First-principles data

| Compound | Symmetry | Functional | Reflectivity (450 nm) [%] | Reflectivity (550 nm) [%] | Reflectivity (633 nm) [%] | Reflectivity (650 nm) [%] |
|---|---|---|---|---|---|---|
| Sc3Mg3Zn2 | R3m | r2SCAN | 54 | 54 | 55 | 55 |
| Pt4YCaSi4 | No. 99 | r2SCAN | 34 | 50 | 57 | 59 |
| InSr2Ge2 | No. 127 | r2SCAN | 47 | 50 | 52 | 52 |
| Ag3Zn4Ga | P4/mmm | r2SCAN | 80 | 85 | 85 | 85 |
| Y3Te2S2 | No. 12 | r2SCAN+rVV10 | 26 | 25 | 18 | 17 |
| ScPdAuSn | F-43m | r2SCAN | 33 | 53 | 62 | 65 |
| PdRhNb2 | No. 123 | r2SCAN | 53 | 66 | 69 | 68 |
| PtRhSb4 | No. 14 | r2SCAN | 57 | 56 | 54 | 54 |
| Na2Ag3Zn | R-3m | r2SCAN | 83 | 84 | 84 | 84 |
| Sc2GeP | No. 63 | r2SCAN | 43 | 44 | 42 | 42 |
| GaCuMg4 | No. 15 | r2SCAN | 79 | 79 | 77 | 77 |
| SnAlTi4N2 | No. 187 | r2SCAN | 50 | 53 | 51 | 51 |
| HfZrC2 | P4/mmm | r2SCAN | 39 | 43 | 46 | 46 |
| AuAgCuPt | No. 99 | r2SCAN | 58 | 63 | 66 | 66 |
| Sn3AuK | No. 107 | r2SCAN | 52 | 48 | 50 | 51 |
| Cr3WV4 | No. 47 | r2SCAN | 57 | 55 | 54 | 53 |
| Hf3Au2Ga4 | C2/m | r2SCAN | 50 | 51 | 52 | 53 |
| Pt4Mg4La3 | No. 71 | r2SCAN | 45 | 51 | 60 | 61 |
| Cu7Se2S2 | No. 65 | r2SCAN | 30 | 30 | 27 | 26 |
| Ir2RhMo | No. 40 | r2SCAN | 66 | 64 | 63 | 63 |
| BiSnLa4Te2 | No. 10 | r2SCAN+rVV10 | 34 | 36 | 34 | 34 |
| CoFe2 | No. 164 | r2SCAN | 52 | 54 | 55 | 55 |
| Ba2Zn3AlGe4 | P-4m2 | r2SCAN | 55 | 50 | 50 | 49 |
| LiO2 (lithium superoxide) | No. 71 | r2SCAN | 28 | 27 | 26 | 26 |
| CaNi2B | P6222 | r2SCAN | 53 | 58 | 60 | 61 |
| AlGaFe6 | No. 123 | r2SCAN | 55 | 65 | 70 | 70 |
| CuZr2Sb | No. 11 | r2SCAN | 43 | 45 | 45 | 45 |
| AuPtSb | No. 12 | r2SCAN | 60 | 66 | 68 | 68 |
| Sn6V6Er | No. 191 | r2SCAN | 42 | 45 | 47 | 48 |
| Cu3Pd4Hf2 | No. 12 | r2SCAN | 52 | 49 | 52 | 52 |
| Au7Pt5Ba | No. 44 | r2SCAN | 48 | 53 | 58 | 58 |
| Sc3Y2 | No. 166 | r2SCAN | 45 | 48 | 51 | 52 |